Simulation summary

Calculations on In14CrGe6S28 in P-1 with r2SCANh yield a formation energy of -0.60 eV/atom.
Calculations on AgYCaTe3 in No. 12 with r2SCAN+rVV10 yield a formation energy of -1.32 eV/atom.
With r2SCAN, we obtain for α-PtTi a formation energy of -1.00 eV/atom.
Calculations on MnRu5Al6 in Immm with r2SCAN yield a formation energy of -0.73 eV/atom.
Calculations on AlNaSe2 in No. 140 with PET-OMAD-S (machine-learned potential) yield a formation energy of -1.00 eV/atom.
Calculations on Ba2Cu3AgO4 in C2/m with PBEsol yield a formation energy of -1.32 eV/atom.
With HSE06, we obtain for SrPbBr in R-3m (remark: doubtful: it includes the strain energy of another functional's geometry) a formation energy of -1.34 eV/atom.
Calculations on Zr3Se in No. 63 with r2SCAN yield a formation energy of -0.81 eV/atom.
Calculations on V2In2O7 in No. 227 with r2SCAN+U yield a formation energy of -2.16 eV/atom.
With TPSS, we obtain for ordered Mg0.5Zn0.5Se in No. 31 a formation energy of -0.97 eV/atom.
Calculations on Tl4CdI6 in P4/mnc with r2SCAN yield a formation energy of -0.76 eV/atom.
Calculations on TaCoRuPt in Pmmm with r2SCAN yield a formation energy of -0.44 eV/atom.